First-principles data

AuCuAl2 (space group P21/m) | DFT-PBEsol | conventional cell volume (Z = 2): 122.9 Å³
Pt3Si2 (space group Cmcm) | DFT-r2SCAN | conventional cell volume (Z = 4): 299.8 Å³
AlCu (space group P-6m2) | DFT (LDA) | conventional cell volume: 25.31 Å³ | number of formula units Z: 1
GeHfNZr (space group P-6m2) | r2SCAN-L | conventional cell volume (Z = 2): 124.7 Å³ | volume per atom: 15.59 Å³
CaTiN2 (space group I-42d) | DFT-PBEsol | conventional cell volume: 224.7 Å³ | number of formula units Z: 4
Pt2AlGe (space group Pmc21) | PET-OMAD-S (machine-learned potential) | conventional cell volume: 126.0 Å³ | number of atoms in the cell: 8
P2Se3Y4 (space group P-43m) | DFT-PBE | conventional cell volume: 289.3 Å³ | number of formula units Z: 1 | volume per atom: 32.14 Å³
CrNi9Sc2 (space group P4/mmm) | BEEF-vdW | conventional cell volume: 148.1 Å³ | number of atoms in the cell: 12
NbNi4Ru2Ta (space group Pmm2) | MACE-MPA-0 (machine-learned potential) | conventional cell volume: 106.4 Å³ | number of formula units Z: 1
AsCr2 (space group P4/nmm) | DFT-PBEsol (remark: doubtful) | conventional cell volume (6 atoms): 76.17 Å³ | volume per atom: 12.69 Å³
ZnMn2TiO6 (space group R3) | DFT-HSE06 | conventional cell volume (hexagonal axes, Z = 3): 308.0 Å³ | volume per atom: 10.27 Å³
CuNa2PS4 (space group I-42m) | SOGGA11 | conventional cell volume (Z = 2): 385.1 Å³